DFT results

Q: What does r2SCAN give for CuPrSb2 (P4/nmm, #129)?
A: The permittivity at 633 nm (ε1) is 4.8 and the permittivity at 633 nm (ε2) is 16.

Task: estimate the r2SCAN result for Sr3InAlSn2 (Imm2).
Answer: permittivity at 633 nm (ε1) 11 and permittivity at 633 nm (ε2) 16

Task: estimate the r2SCAN result for Fe5V3 (Im-3m, #229).
Answer: permittivity at 633 nm (ε1) 2.1 and permittivity at 633 nm (ε2) 20

Task: estimate the r2SCAN result for ZnAl2 (I4/mmm).
Answer: permittivity at 633 nm (ε1) -26 and permittivity at 633 nm (ε2) 42